First-principles data

When BiCuZrS4 [Imma, orthorhombic] is calculated with DFT-r2SCAN, the hole effective mass along [001] is 0.44 m_e, the b-axis hole mass m_h,b is 0.73 m_e and the a-axis hole effective mass is 0.91 m_e. When PbCdOF2 [Cmcm, orthorhombic] is calculated with r²SCAN+rVV10, the b-axis hole mass m_h,b is 1.0 m_e, the hole effective mass along [001] is 3.1 m_e and the a-axis hole effective mass is 3.2 m_e. We ran DFT-r2SCAN on NaGa3O2F6 [P-3m1, trigonal] and found that its effective hole mass parallel to the ab plane is 10 m_e. We ran r²SCAN+rVV10 on C8H12Br4 [P21/c] and found that its hole effective mass at 13° from the c* axis is 1.6 m_e, its b-axis hole mass m_h,b is 4.5 m_e and its m* of holes at 13° from the a-axis is 7.3 m_e. When BiRhO3 [C2/m, monoclinic] is calculated with DFT-r2SCAN, the m_h at 2° to [001] is 0.63 m_e, the b-axis hole mass m_h,b is 1.2 m_e and the m_h at 2° to the (100) plane normal is 13 m_e. We ran r²SCAN+rVV10 on Ag3PdBr7 [Cm, monoclinic] and found that its m_h at 17° to [001] is 1.9 m_e, its m_h at 17° to the (100) plane normal is 2.1 m_e and its b-axis hole mass m_h,b is 4.5 m_e. When K2ThGe2O6 [C2/m, monoclinic] is calculated with DFT-r2SCAN, the m_h at 3° to [001] is 0.57 m_e, the b-axis hole mass m_h,b is 0.92 m_e and the m_h at 3° to the (100) plane normal is 6.1 m_e. We ran DFT-r2SCAN on ScNpZrO6 [P42nm] and found that its effective hole mass parallel to the ab plane is 9.4 m_e. We ran r²SCAN+rVV10 on NbCl4F [P-1, triclinic] and found that its m_h at 14° to the (100) plane normal is 7.3 m_e, its hole effective mass along a direction 16° from [01−1] is 10 m_e and its hole effective mass along a direction 19° from [011] is 14 m_e. We ran DFT-r2SCAN on Ce2N2Te [I4/mmm, tetragonal] and found that its effective hole mass parallel to the ab plane is 0.45 m_e and its hole effective mass along [001] is 1.4 m_e. We ran DFT-r2SCAN on RbCdInF6 [Imma, orthorhombic] and found that its a-axis hole effective mass is 1.0 m_e, its hole effective mass along [001] is 3.8 m_e and its b-axis hole mass m_h,b is 5.8 m_e. When Tl3BiCl6 [P42/m, tetragonal] is calculated with r²SCAN+rVV10, the effective hole mass parallel to the ab plane is 0.79 m_e and the hole effective mass along [001] is 2.0 m_e. When K2SrCuCl5 [Cmc21] is calculated with r²SCAN+rVV10, the a-axis hole effective mass is 1.7 m_e and the hole effective mass along [001] is 4.7 m_e. When CaPdO3 [R-3, rhombohedral] is calculated with DFT-r2SCAN, the effective hole mass parallel to the ab plane is 3.9 m_e and the hole effective mass along [001] is 8.6 m_e. When Tl2MnNp2S6 [C2/m, monoclinic] is calculated with r²SCAN+rVV10, the hole effective mass along a direction 2° from [101] is 3.3 m_e, the b-axis hole mass m_h,b is 5.2 m_e and the hole effective mass along a direction 7° from [10−1] is 6.8 m_e. We ran DFT-r2SCAN on Rb2CuAgH4 [Fddd, orthorhombic] and found that its a-axis hole effective mass is 0.76 m_e, its hole effective mass along [001] is 2.7 m_e and its b-axis hole mass m_h,b is 8.2 m_e. We ran DFT-r2SCAN on MgThN2 [Pnma, orthorhombic] and found that its a-axis hole effective mass is 0.55 m_e, its b-axis hole mass m_h,b is 2.6 m_e and its hole effective mass along [001] is 3.4 m_e. When CdGa2Te2Se2 [C2, monoclinic] is calculated with r²SCAN+rVV10, the m* of holes at 6° from the a-axis is 0.17 m_e, the b-axis hole mass m_h,b is 0.75 m_e and the hole effective mass at 6° from the c* axis is 2.8 m_e. When PbTcCl6 [C2/m, monoclinic] is calculated with r²SCAN+rVV10, the m_h at 3° to [001] is 0.73 m_e, the b-axis hole mass m_h,b is 4.6 m_e and the m_h at 3° to the (100) plane normal is 14 m_e. We ran r²SCAN+rVV10 on Pb5I2F8 [R3m, rhombohedral] and found that its effective hole mass parallel to the ab plane is 1.2 m_e. We ran r²SCAN+rVV10 on Na8OBr3Cl3 [R-3m, rhombohedral] and found that its effective hole mass parallel to the ab plane is 16 m_e and its hole effective mass along [001] is 4.5 m_e. When AcMgReO6 [P312] is calculated with DFT-r2SCAN, the effective hole mass parallel to the ab plane is 4.7 m_e and the hole effective mass along [001] is 1.9 m_e. When Bi2CuTiO6 [P21/c, monoclinic] is calculated with DFT-r2SCAN, the m_h at 27° to the (100) plane normal is 0.80 m_e, the b-axis hole mass m_h,b is 1.8 m_e and the hole effective mass along a direction 7° from [10−1] is 2.6 m_e. We ran DFT-r2SCAN on NaBa2TcN4 [Pmmn, orthorhombic] and found that its b-axis hole mass m_h,b is 1.4 m_e, its hole effective mass along [001] is 3.8 m_e and its a-axis hole effective mass is 8.1 m_e.